DFT results

Crystal; Symmetry; Case; observed; Functional; Remark; Result
orthorhombic Cd3HgSSe3; Amm2; -; -; r²SCAN; -; hole mass (harmonic mean over directions) 0.169 m_e
cubic CrRuRhGa; F-43m; -; -; r²SCAN; -; "plasma frequency 0.28 eV; rms Fermi velocity 1.73 ×10⁵ m/s"
cubic YB12; Fm-3m; -; density = 3.44 g/cm³ (cubic); r²SCAN; -; "shear modulus 212 GPa; Young's modulus 482 GPa; Poisson ratio 0.14; density 3.46 g/cm³; hydrostatic bulk modulus 223 GPa; universal anisotropy index 0.22"
monoclinic Y6Te2Se; C2/m; -; -; r2SCAN+rVV10; -; computed band gap with spin-orbit coupling 0.00 eV
Mg0.938Zn0.062O; Fm-3m; random substitutional alloy; -; HSE06; -; computed band gap 6.07 eV
orthorhombic SrTiNb2N5; Cmcm; -; -; r²SCAN; -; formation energy -1.37 eV/atom
KCaAsS4; P21/m; -; -; r2SCAN+rVV10; -; "hole mass (along b) 0.56 m_e; hole mass (at 9° from the normal to the ab plane) 4.6 m_e; hole mass (at 9° from a) 7.9 m_e"
B3 AlSb(100)/cubic ScNiSb(100) stack, lattice match 3; -; -; -; r2SCAN+rVV10 with HSE06 band edges; -; "valence offset (film less substrate) -0.359 eV; conduction offset (film less substrate) 0.835 eV"
Ca3Sn5; Cmcm; -; -; r²SCAN; -; volume 28.3 Å³/atom
tetragonal CuAu2TaTe4; P-42c; -; -; HSE06; -; computed least direct gap 1.93 eV
Hf2ZrVN4; Pmmm; -; -; MS1; -; magnetic moment 0.27 μB/atom
orthorhombic SrMgNi; Immm; -; -; r²SCAN; -; "permittivity at 633 nm (ε1) -7.7; permittivity at 633 nm (ε2) 15"
NaLuO2; R-3m; -; -; r2SCAN shifted to the HSE06 gap; -; "onset of direct absorption at 1 per μm 5.62 eV; computed onset above band gap 0.03 eV; onset of direct absorption at 10 per μm 6.55 eV; direct absorption at 589 nm 0.00 per μm; efficiency of an ideal solar cell 0.5 μm thick by direct absorption 0.0 %"
trigonal RbCoO6I; P312; -; -; HSE06; -; largest spin moment on one atom 1.034 μB
triclinic WSb2O6; P-1; Sn-on-Sb substitution (Sn_Sb), site 2i at 0.38 0.92 0.33; -; HSE06; further charges may be stable; "transition level above valence band (+1/-1) 1.24 eV; transition level below conduction band (+1/-1) 1.21 eV"
monoclinic FeNi4Ir2; C2/m; -; -; r²SCAN; -; "field gradient Vzz (Fe) -3.71 ×10²¹ V/m²; field gradient's asymmetry (Fe) 0.97"
orthorhombic TiRuGe; Ima2; hole carriers; -; HSE06 with spin–orbit coupling; -; "Seebeck coefficient at 900 K (doping 1e+18 per cm³) -3 μV/K; Seebeck coefficient at 900 K (doping 1e+19 per cm³) -3 μV/K; Seebeck coefficient at 900 K (doping 1e+20 per cm³) -2 μV/K; Seebeck coefficient at 900 K (doping 1e+21 per cm³) 1 μV/K"
orthorhombic ordered In1.5Ga0.5O3; Cmc2_1; -; -; GW (G0W0 from r2SCAN); -; computed band gap 2.46 eV
tetragonal SrCa2AsN; P4/mmm; -; -; r²SCAN; -; "electron density of states mass 0.35 m_e; effective density of conduction states at 300 K 5.2e+18 per cm³; distance to the next conduction band 0.18 eV; hole mass 0.33 m_e; hole density of states mass 0.36 m_e; effective density of valence states at 300 K 5.5e+18 per cm³"
beta-Ga2O3; C2/m; Fe on Ga's site next to Mg on Ga's site; -; PBE0; -; "binding energy (positive if they attract) (Fe_Ga(+1) + Mg_Ga(0) → Fe_Ga–Mg_Ga(+1)) 0.43 eV; binding energy (positive if they attract) (Fe_Ga(0) + Mg_Ga(0) → Fe_Ga–Mg_Ga(0)) 0.43 eV; binding energy (positive if they attract) (Fe_Ga(0) + Mg_Ga(-1) → Fe_Ga–Mg_Ga(-1)) 0.04 eV"
monoclinic Ag(C4H4N2)(NO2); C2/c; -; -; r2SCAN with spin–orbit coupling; -; "undoped Seebeck coefficient (best conducting, 900 K) 115 μV/K; undoped Seebeck coefficient (second, 900 K) -824 μV/K; undoped Seebeck coefficient (third, 900 K) -766 μV/K"
monoclinic Ca5AgO6; C2/m; -; -; r²SCAN; -; volume 13.6 Å³/atom
tetragonal Cs2Eu2PAs; P4mm; on the lattice of Cs2Ca2PAs; -; PBEsol; -; "reflectance at 589 nm 27.74 %; refractive index at 589 nm 3.117; extinction coefficient at 589 nm 0.551; refractive index at 193 nm 1.133; extinction coefficient at 193 nm 1.149"
In0.25Al0.75N/Al0.25Ga0.75N heterostructure, (0001) orientation, at the in-plane lattice constant of GaN; -; -; -; HSE06 with spin–orbit coupling; -; "electron barrier from the first layer into the second 0.182 eV; computed first layer's gap 3.57 eV; computed second layer's gap 3.68 eV"